When CaF2-type UN2 is calculated with PBEsol, harmonic, the lowest zone-centre optic phonon wavenumber calculated with PBEsol (negative when imaginary) is 313 cm⁻¹, the highest Γ-point phonon frequency without LO-TO splitting (PBEsol) is 514 cm⁻¹, the minimum phonon wavenumber over wave vectors that double the unit cell (DFT-PBEsol, negative when imaginary) is 111 cm⁻¹, the most negative imaginary-mode wavenumber calculated with the PBEsol functional (0 if none) is -136 cm⁻¹ and the maximum phonon frequency (PBEsol) is 690 cm⁻¹. We ran GGA-PBEsol on AlB2 (P6/mmm, no. 191) and found that its B_0 is 189 GPa. In the lab, AlB2 (P6/mmm) shows a bulk modulus of 170 GPa. When BaTeS3 (P2_1/m, no. 11) is calculated with r²SCAN with independent particles and HSE06's gap, at 589 nm, the birefringence at 589 nm (if below the direct band gap) is 0.481 and the sub-direct-gap refractive index n(589 nm) is 2.54. We ran GGA-PBE on CsB6 (Pm-3m, no. 221) and found that its mass density is 3.99 g/cm^3, its energy relative to the most stable decomposition products is 169 meV per atom, its cohesive energy is 5.29 eV atom⁻¹ and its electronic density of states at the Fermi level N(E_F) is 0.27 per eV per atom. We ran HSE on GeSb2 (Pnma) and found that its calculated energy gap is 0.0 eV. We ran GGA-PBEsol on zinc-blende ZnSe (F-43m, no. 216) (ε_biax = +2% in the (111) plane, all other strains zero) and found that its strain energy is 6.986 meV per atom and its mean biaxial stress (tension positive) is 2.797 GPa. When L12 TaCo3 (+2% axial strain along [001] at fixed cross-section) is calculated with GGA-PBEsol, the phonon contribution to the basal-plane electrical resistivity at 300 K is 12.99 μΩ-cm, the ρ_c (phonon-limited, 300 K) is 12.60 μΩ-cm, the EPC constant λ is 0.189 and the electronic MFP λ_e (T = 300 K) is 8.740 nm. When RaVHO2 (Cmcm, no. 63) is calculated with r²SCAN+U+rVV10, the mass density is 7.57 g/cm^3 and the energy relative to the most stable decomposition products is -70 meV per atom.